[DFT (PBE)] TaNbN2 [C2]: unit cell volume (32 atoms) = 350.0 Å³
[DFT-LDA] BAlPSb [P3m1]: unit cell volume = 75.43 Å³, number of atoms in the cell = 4, volume per atom = 18.86 Å³
[DFT (PBE)] Hf₃TiC₄ [P4/mmm]: unit cell volume = 96.22 Å³, number of formula units Z = 1
[MACE-MPA-0 (machine-learned potential)] ZrSiO₄ [Cm]: unit cell volume (12 atoms) = 289.6 Å³, volume per atom = 24.13 Å³
[PET-OMat-S (machine-learned potential)] InI3O9 [P63]: unit cell volume = 442.5 Å³, number of atoms in the cell = 26, volume per atom = 17.02 Å³
[r2SCAN meta-GGA] KB2PO6 [P21]: unit cell volume = 214.6 Å³, number of formula units Z = 2
[DFT (PBEsol)] InGaSe₂ [Cc]: unit cell volume = 413.8 Å³, number of formula units Z = 4
[DFT-LDA] Pd₃TeSe₅ [P3m1]: unit cell volume (Z = 1) = 179.7 Å³
[r2SCAN+rVV10] Sc₄GeTe₃ [R3̄m]: unit cell volume (hexagonal axes) = 580.1 Å³, number of formula units Z = 3
[r2SCAN meta-GGA] NpHO [R-3m]: unit cell volume (hexagonal axes) = 252.0 Å³, number of atoms in the cell = 18
[TM] NaTlAu₂Te₂ [P3̄m1]: unit cell volume = 159.9 Å³, number of formula units Z = 1
[r2SCAN meta-GGA] Cd5HgSe3Te3 [Cm]: unit cell volume (Z = 2) = 771.1 Å³
[DFT (PBE)] NbMo [Cmmm]: unit cell volume (4 atoms) = 67.15 Å³
[r2SCAN+rVV10] SmAuAs₂ [P4/nmm]: unit cell volume (8 atoms) = 166.2 Å³, volume per atom = 20.78 Å³
[r2SCAN-L] MgSi [Pnma]: unit cell volume (Z = 4) = 148.7 Å³, volume per atom = 18.59 Å³
[HSE06 hybrid DFT] Nb3Rh [Cmcm]: unit cell volume = 264.6 Å³, number of atoms in the cell = 16
[r2SCAN meta-GGA] ordered In₀.₅Ga₀.₅As₀.₅Sb₀.₅ [Cm]: unit cell volume = 459.2 Å³, number of atoms in the cell = 16
[r2SCAN meta-GGA] CsWO3F [Cmc21]: unit cell volume (24 atoms) = 402.0 Å³
[DFT-LDA] MgHgSe2 [R3m]: unit cell volume (hexagonal axes, 12 atoms) = 319.2 Å³
[HSE06+D3] C3H3BrN2Se3 [P21/m]: unit cell volume = 451.4 Å³, number of formula units Z = 2
[rVV10] tetragonal GeO₂: unit cell volume (Z = 2) = 59.52 Å³, volume per atom = 9.920 Å³
[DFT (PBEsol)] HfTi₄N₅ [I4/m]: unit cell volume = 195.6 Å³, number of formula units Z = 2
[DFT (PBEsol)] Sr₂NiSeO₆ [I4/m] (remark: not the ground state): unit cell volume (20 atoms) = 228.4 Å³
[r2SCAN+U] La₃Mo₂O₁₀ [P1]: unit cell volume (15 atoms) = 215.4 Å³
[r2SCAN meta-GGA] Cu5Fe [Cmmm]: unit cell volume = 140.0 Å³, number of atoms in the cell = 12
[DFT (PBEsol)] Pb₂SeTe [R3̄m]: unit cell volume (hexagonal axes) = 369.6 Å³, number of formula units Z = 3
[r2SCAN meta-GGA] AlHfBO5 [P21/c]: unit cell volume (32 atoms) = 309.4 Å³
[PET-OMat-S (machine-learned potential)] Ti₄P₅ [I4/m]: unit cell volume = 297.5 Å³, number of formula units Z = 2, volume per atom = 16.53 Å³
[DFT (PBEsol)] PtPd₂ [Cmcm]: unit cell volume = 176.0 Å³, number of atoms in the cell = 12
[r2SCAN meta-GGA] CaMg₅Bi₃ [P3̄m1]: unit cell volume = 2042 Å³, number of formula units Z = 8, volume per atom = 28.36 Å³
[r2SCAN meta-GGA] Ru₃AlCo₃ [R3m] (remark: not the ground state; doubtful): unit cell volume (hexagonal axes) = 270.1 Å³, number of atoms in the cell = 21
[N12] Cu₂TlGaSe₄ [I4̄2m]: unit cell volume (Z = 2) = 376.1 Å³, volume per atom = 23.51 Å³